Task: estimate the r2SCAN meta-GGA result for TiTa2C2 in R-3m, no. 166.
Answer: mass density 11.65 g/cc, decomposition energy ΔEd (compound minus competing phases) -34 meV per atom, E_coh per atom 8.02 eV per atom and density of states at the Fermi level 0.19 per eV per atom

Q: What does r2SCAN meta-GGA give for TiNiSi in P63mc, no. 186?
A: The mass density is 5.38 g/cc, the decomposition energy ΔEd (compound minus competing phases) is 72 meV per atom and the E_coh per atom is 5.46 eV per atom.

Task: estimate the DFT (PBE) result for Al2Nb6O11 in P-3m1, no. 164.
Answer: mass density 5.77 g/cc, decomposition energy ΔEd (compound minus competing phases) -37 meV per atom and E_coh per atom 6.85 eV per atom

Task: estimate the r2SCAN meta-GGA result for ThOsAl2Si in I4mm, no. 107.
Answer: mass density 8.87 g/cc, decomposition energy ΔEd (compound minus competing phases) 58 meV per atom, E_coh per atom 5.80 eV per atom and density of states at the Fermi level 0.44 per eV per atom